Simulation summary

cubic AcFeO3 [Pm-3m] / r²SCAN+U / bulk modulus 184 GPa
orthorhombic RbAgFeF6 [Cccm] / r²SCAN+U / bulk modulus 62 GPa
tetragonal ScMn2Ga4 [I4/mmm] / PBEsol / bulk modulus 118 GPa
trigonal AgMgCrF6 [P-31c] / r²SCAN+U / bulk modulus 57 GPa
orthorhombic VMnP [Pnma] / r²SCAN / bulk modulus 180 GPa
rhombohedral boron carbide / BEEF-vdW / bulk modulus 225 GPa; vs measured: bulk modulus = 234.9 GPa (ceramic, 298 K, ultrasonic)
cubic Sc2OsAu [Fm-3m] / r²SCAN+rVV10 / bulk modulus 153 GPa
TaFe4Ga [F-43m] / r²SCAN / bulk modulus 159 GPa